{"formula": "CoMn2RuN4", "sg": "P1, triclinic", "xc": "r²SCAN", "modulus of the ruthenium nuclear quadrupole coupling e²Qq/h [MHz]": 54.7, "highest Ru NQR frequency [MHz]": 14.8}
{"formula": "amorphous In54Zn34Si6Sn6 oxide", "xc": "r2SCAN+rVV10", "remark": "a learned potential made the glass; this method failed its lab check; its conductivities tend to be low", "thermal conductivity at room temperature from Allen-Feldman theory [W/m-K]": 0.742, "thermal diffusivity κ/(ρc) at room temperature [mm²/s]": 0.295}
{"formula": "BaCaMgAs2", "sg": "Cmc21, orthorhombic", "xc": "r2SCAN and r2SCAN+rVV10", "high-frequency relative permittivity": 8.09, "phonon contribution to the static permittivity": 8.52, "refraction index": 2.84, "birefringence magnitude": 0.035, "sub-bandgap reflectance": 0.230, "electronic part of the polarisability (αel) [Å³ per formula unit]": 23.4}
{"formula": "Pt7Ni2", "sg": "P-31m", "case": "at 2.5 GPa", "xc": "PBEsol+SOC", "near-Fermi-level density of states (DOS, window half-width ≈ 0.2 eV) [states/eV per atom]": 1.641, "maximum spin magnetic moment on a single atom [Bohr magnetons]": 0.750, "largest orbital moment magnitude on any atom [Bohr magnetons]": 0.121}
{"formula": "C10H10N4O4S2", "sg": "P21/c, monoclinic", "xc": "r2SCAN+rVV10 shifted to the HSE06 gap", "refractive index in the long-wavelength limit": 1.90, "high-frequency relative permittivity": 3.62, "index of refraction n for 589 nm light": 1.98, "long-wavelength Δn": 0.248, "birefringence value (Δn) at λ = 589 nm": 0.268, "Abbe number": 14}
{"formula": "ordered SnS0.4Se0.2Te0.4", "sg": "R-3m, rhombohedral", "xc": "GGA-PBEsol", "remark": "doubtful: it includes the strain energy of another functional's geometry", "formation energy [eV atom⁻¹]": -0.43}
{"formula": "alpha-quartz germanium oxide", "sg": "P3121, trigonal", "case": "Hf–Al defect pair (Hf(Ge)–Al(Ge))", "xc": "PBE0", "remark": "the host may rearrange around Al_Ge–Hf_Ge(+1)", "binding energy Eb (energy released on pairing) for Al(Ge)[+] + Hf(Ge)[0] ⇌ (Al(Ge)–Hf(Ge))[+] [eV]": 0.08}
{"formula": "ordered Hf0.5Zr0.5O2", "sg": "Pc, monoclinic", "case": "Y–Y defect pair (Y(Zr)–Y(Hf)), an ordered alloy", "xc": "PBE0", "(0/2−) transition level above the valence band [eV]": 1.30}
{"formula": "GaBPAs", "sg": "R3m, rhombohedral", "xc": "BEEF-vdW", "orientationally averaged effective hole mass (harmonic average) [mₑ]": 0.209, "isotropic shear modulus μ (Hill approximation) [GPa]": 70.10, "VRH Young's modulus [GPa]": 167.5, "second-order elastic constant C11 [GPa]": 184.1, "second-order elastic constant C12 [GPa]": 42.11}
{"formula": "zinc blende aluminum arsenide", "case": "on the r2SCAN structure", "xc": "r2SCAN with independent particles and HSE06's gap, at long wavelengths", "refraction index": 2.84, "birefringence magnitude": 0.000, "observed": "refractive index 3.2 (sphalerite, at 540 nm)"}
{"formula": "YCmCl6", "sg": "C2, monoclinic", "xc": "r2SCAN+rVV10", "size of the spin moment μS per curium atom with spin-orbit interaction included [Bohr magnetons]": 6.50, "total spin magnetic moment with spin-orbit coupling [μB per formula unit]": 6.84}
{"formula": "Ag2V2O7", "sg": "P-1, triclinic", "xc": "r2SCAN+U", "formation energy [eV atom⁻¹]": -1.54}
{"formula": "NbRh2Al", "sg": "P4/mmm, tetragonal", "xc": "r2SCAN+rVV10", "volume per atom [Å³/atom]": 14.3}
{"formula": "CrTiCN", "sg": "R3m, rhombohedral", "case": "at 7.5 GPa", "xc": "HSE", "lowest Γ-point phonon frequency excluding acoustic modes (imaginary reported as negative) [cm⁻¹]": 222.5}
{"formula": "NaLuSiO4", "sg": "Pnma", "xc": "r²SCAN", "vibrational contribution to the free energy at 50 K [meV atom⁻¹]": 76, "vibrational contribution to the free energy at 100 K [meV atom⁻¹]": 75, "vibrational contribution to the free energy at 200 K [meV atom⁻¹]": 66, "vibrational contribution to the free energy at 298 K [meV atom⁻¹]": 50, "vibrational contribution to the free energy at 600 K [meV atom⁻¹]": -32, "vibrational contribution to the free energy at 1000 K [meV atom⁻¹]": -194}
{"formula": "Pr4O3I4", "sg": "Pmm2, orthorhombic", "xc": "HSE", "remark": "4f levels left out", "calculated smallest valence-to-conduction band separation at the same k-point [eV]": 1.66, "calculated Eg^SOC [eV]": 1.27, "calculated minimum vertical band gap in the presence of SOC [eV]": 1.61}